First-principles data

DFT (r2SCAN) gives Cr₃RbS₃ (P6₃/m, hexagonal) a heat capacity at constant volume (50 K) of 42.7 J/(mol K), a heat capacity at constant volume (100 K) of 94.5 J/(mol K), a heat capacity at constant volume (200 K) of 143.5 J/(mol K), a heat capacity at constant volume (298 K) of 158.9 J/(mol K), a heat capacity at constant volume (600 K) of 170.8 J/(mol K) and a heat capacity at constant volume (1000 K) of 172.9 J/(mol K).

r²SCAN+rVV10 predicts that BaIn₂P₂ (P6₃/mmc, hexagonal) has a heat capacity at constant volume (50 K) of 44.5 J/(mol K), a heat capacity at constant volume (100 K) of 80.5 J/(mol K), a heat capacity at constant volume (200 K) of 109.0 J/(mol K), a heat capacity at constant volume (298 K) of 117.0 J/(mol K), a heat capacity at constant volume (600 K) of 122.5 J/(mol K) and a heat capacity at constant volume (1000 K) of 124.0 J/(mol K).

r²SCAN+rVV10 predicts that CuMnSe₄SnZn (I4̄, tetragonal) has a heat capacity at constant volume (50 K) of 80.8 J/(mol K), a heat capacity at constant volume (100 K) of 143.2 J/(mol K), a heat capacity at constant volume (200 K) of 181.6 J/(mol K), a heat capacity at constant volume (298 K) of 191.2 J/(mol K), a heat capacity at constant volume (600 K) of 197.6 J/(mol K) and a heat capacity at constant volume (1000 K) of 198.4 J/(mol K).

r²SCAN+rVV10 predicts that AlBS3 (Cmc21) has a heat capacity at constant volume (50 K) of 9.0 J/(mol K), a heat capacity at constant volume (100 K) of 35.5 J/(mol K), a heat capacity at constant volume (200 K) of 77.0 J/(mol K), a heat capacity at constant volume (298 K) of 97.0 J/(mol K), a heat capacity at constant volume (600 K) of 116.5 J/(mol K) and a heat capacity at constant volume (1000 K) of 121.5 J/(mol K).

DFT (r2SCAN) predicts that Ba₂HfOS₃ (Immm, orthorhombic) has a heat capacity at constant volume (50 K) of 54.6 J/(mol K), a heat capacity at constant volume (100 K) of 106.4 J/(mol K), a heat capacity at constant volume (200 K) of 147.7 J/(mol K), a heat capacity at constant volume (298 K) of 160.3 J/(mol K), a heat capacity at constant volume (600 K) of 170.8 J/(mol K) and a heat capacity at constant volume (1000 K) of 172.9 J/(mol K).

r²SCAN+rVV10 gives Ba₃S₆TlU (R3̄c, rhombohedral) a heat capacity at constant volume (50 K) of 110 J/(mol K), a heat capacity at constant volume (100 K) of 191 J/(mol K), a heat capacity at constant volume (200 K) of 246 J/(mol K), a heat capacity at constant volume (298 K) of 261 J/(mol K), a heat capacity at constant volume (600 K) of 271 J/(mol K) and a heat capacity at constant volume (1000 K) of 273 J/(mol K).

DFT (r2SCAN) predicts that O₆PdPtTe (P3̄1c, trigonal) has a heat capacity at constant volume (50 K) of 23.4 J/(mol K), a heat capacity at constant volume (100 K) of 63.9 J/(mol K), a heat capacity at constant volume (200 K) of 126.9 J/(mol K), a heat capacity at constant volume (298 K) of 164.7 J/(mol K), a heat capacity at constant volume (600 K) of 206.1 J/(mol K) and a heat capacity at constant volume (1000 K) of 217.8 J/(mol K).

DFT (r2SCAN) predicts that A15 SbTa₃ has a heat capacity at constant volume (50 K) of 33.2 J/(mol K), a heat capacity at constant volume (100 K) of 70.8 J/(mol K), a heat capacity at constant volume (200 K) of 90.8 J/(mol K), a heat capacity at constant volume (298 K) of 95.6 J/(mol K), a heat capacity at constant volume (600 K) of 98.8 J/(mol K) and a heat capacity at constant volume (1000 K) of 99.2 J/(mol K).

DFT (r2SCAN) predicts that BFe₆Si₂ (P6̄2m, hexagonal) has a heat capacity at constant volume (50 K) of 24.3 J/(mol K), a heat capacity at constant volume (100 K) of 86.4 J/(mol K), a heat capacity at constant volume (200 K) of 161.1 J/(mol K), a heat capacity at constant volume (298 K) of 190.8 J/(mol K), a heat capacity at constant volume (600 K) of 215.1 J/(mol K) and a heat capacity at constant volume (1000 K) of 221.4 J/(mol K).

r²SCAN+rVV10 gives B₂CaH₁₀N₂ (C2, monoclinic) a heat capacity at constant volume (50 K) of 22 J/(mol K), a heat capacity at constant volume (100 K) of 60 J/(mol K), a heat capacity at constant volume (200 K) of 108 J/(mol K), a heat capacity at constant volume (298 K) of 144 J/(mol K), a heat capacity at constant volume (600 K) of 226 J/(mol K) and a heat capacity at constant volume (1000 K) of 286 J/(mol K).

DFT (r2SCAN) predicts that NaHSO4 (P21/c) has a heat capacity at constant volume (50 K) of 25.9 J/(mol K), a heat capacity at constant volume (100 K) of 53.9 J/(mol K), a heat capacity at constant volume (200 K) of 84.7 J/(mol K), a heat capacity at constant volume (298 K) of 105.7 J/(mol K), a heat capacity at constant volume (600 K) of 140.0 J/(mol K) and a heat capacity at constant volume (1000 K) of 156.8 J/(mol K).

r²SCAN+rVV10 predicts that C₁₀H₁₈N₂O₆Zn₂ (P2₁/c, monoclinic) has a heat capacity at constant volume (50 K) of 61 J/(mol K), a heat capacity at constant volume (100 K) of 137 J/(mol K), a heat capacity at constant volume (200 K) of 247 J/(mol K), a heat capacity at constant volume (298 K) of 342 J/(mol K), a heat capacity at constant volume (600 K) of 574 J/(mol K) and a heat capacity at constant volume (1000 K) of 730 J/(mol K).

DFT (r2SCAN) predicts that H₃NNaO₃P (P6₃, hexagonal) has a heat capacity at constant volume (50 K) of 16.2 J/(mol K), a heat capacity at constant volume (100 K) of 48.6 J/(mol K), a heat capacity at constant volume (200 K) of 88.2 J/(mol K), a heat capacity at constant volume (298 K) of 113.4 J/(mol K), a heat capacity at constant volume (600 K) of 158.4 J/(mol K) and a heat capacity at constant volume (1000 K) of 186.3 J/(mol K).

r²SCAN+rVV10 predicts that MnTe₄Y₂ (Fd3̄m, cubic) has a heat capacity at constant volume (50 K) of 82.6 J/(mol K), a heat capacity at constant volume (100 K) of 137.2 J/(mol K), a heat capacity at constant volume (200 K) of 163.8 J/(mol K), a heat capacity at constant volume (298 K) of 169.4 J/(mol K), a heat capacity at constant volume (600 K) of 173.6 J/(mol K) and a heat capacity at constant volume (1000 K) of 174.3 J/(mol K).

DFT (r2SCAN) predicts that orthorhombic LiO₂ has a heat capacity at constant volume (50 K) of 4.8 J/(mol K), a heat capacity at constant volume (100 K) of 21.9 J/(mol K), a heat capacity at constant volume (200 K) of 46.5 J/(mol K), a heat capacity at constant volume (298 K) of 56.7 J/(mol K), a heat capacity at constant volume (600 K) of 68.1 J/(mol K) and a heat capacity at constant volume (1000 K) of 72.0 J/(mol K).

r²SCAN+rVV10 gives Ag₂CdSe₃SiTe (Cm, monoclinic) a heat capacity at constant volume (50 K) of 89.6 J/(mol K), a heat capacity at constant volume (100 K) of 141.6 J/(mol K), a heat capacity at constant volume (200 K) of 177.6 J/(mol K), a heat capacity at constant volume (298 K) of 188.8 J/(mol K), a heat capacity at constant volume (600 K) of 196.8 J/(mol K) and a heat capacity at constant volume (1000 K) of 198.4 J/(mol K).

DFT (r2SCAN) predicts that Mg6SeS5 (C2/m) has a heat capacity at constant volume (50 K) of 41 J/(mol K), a heat capacity at constant volume (100 K) of 146 J/(mol K), a heat capacity at constant volume (200 K) of 244 J/(mol K), a heat capacity at constant volume (298 K) of 271 J/(mol K), a heat capacity at constant volume (600 K) of 292 J/(mol K) and a heat capacity at constant volume (1000 K) of 296 J/(mol K).

DFT (r2SCAN) gives Ba2Sr(BO3)2 (R-3m) a heat capacity at constant volume (50 K) of 52 J/(mol K), a heat capacity at constant volume (100 K) of 110 J/(mol K), a heat capacity at constant volume (200 K) of 165 J/(mol K), a heat capacity at constant volume (298 K) of 195 J/(mol K), a heat capacity at constant volume (600 K) of 241 J/(mol K) and a heat capacity at constant volume (1000 K) of 261 J/(mol K).

DFT (r2SCAN) gives AgSiBO4 (I-4) a heat capacity at constant volume (50 K) of 20.3 J/(mol K), a heat capacity at constant volume (100 K) of 44.1 J/(mol K), a heat capacity at constant volume (200 K) of 80.5 J/(mol K), a heat capacity at constant volume (298 K) of 107.1 J/(mol K), a heat capacity at constant volume (600 K) of 148.4 J/(mol K) and a heat capacity at constant volume (1000 K) of 163.8 J/(mol K).

r²SCAN+rVV10 predicts that Ba₆S₁₄Zn₆Zr (I4/mcm, tetragonal) has a heat capacity at constant volume (50 K) of 221 J/(mol K), a heat capacity at constant volume (100 K) of 418 J/(mol K), a heat capacity at constant volume (200 K) of 578 J/(mol K), a heat capacity at constant volume (298 K) of 626 J/(mol K), a heat capacity at constant volume (600 K) of 662 J/(mol K) and a heat capacity at constant volume (1000 K) of 670 J/(mol K).

DFT (r2SCAN) predicts that O₄Rb₂U (I4/mmm, tetragonal) has a heat capacity at constant volume (50 K) of 50.4 J/(mol K), a heat capacity at constant volume (100 K) of 93.8 J/(mol K), a heat capacity at constant volume (200 K) of 134.4 J/(mol K), a heat capacity at constant volume (298 K) of 151.2 J/(mol K), a heat capacity at constant volume (600 K) of 167.3 J/(mol K) and a heat capacity at constant volume (1000 K) of 172.2 J/(mol K).

DFT (r2SCAN) predicts that GeSn₃ (P4̄m2, tetragonal) has a heat capacity at constant volume (50 K) of 40.4 J/(mol K), a heat capacity at constant volume (100 K) of 72.0 J/(mol K), a heat capacity at constant volume (200 K) of 90.8 J/(mol K), a heat capacity at constant volume (298 K) of 95.6 J/(mol K), a heat capacity at constant volume (600 K) of 98.8 J/(mol K) and a heat capacity at constant volume (1000 K) of 99.2 J/(mol K).

DFT (r2SCAN) predicts that NTiZr (Pmmn, orthorhombic) has a heat capacity at constant volume (50 K) of 9.0 J/(mol K), a heat capacity at constant volume (100 K) of 27.0 J/(mol K), a heat capacity at constant volume (200 K) of 49.5 J/(mol K), a heat capacity at constant volume (298 K) of 60.3 J/(mol K), a heat capacity at constant volume (600 K) of 70.5 J/(mol K) and a heat capacity at constant volume (1000 K) of 73.2 J/(mol K).

DFT (r2SCAN) predicts that kesterite Ag2ZnGeS4 (I-4) has a heat capacity at constant volume (50 K) of 66.4 J/(mol K), a heat capacity at constant volume (100 K) of 115.2 J/(mol K), a heat capacity at constant volume (200 K) of 164.8 J/(mol K), a heat capacity at constant volume (298 K) of 182.4 J/(mol K), a heat capacity at constant volume (600 K) of 195.2 J/(mol K) and a heat capacity at constant volume (1000 K) of 197.6 J/(mol K).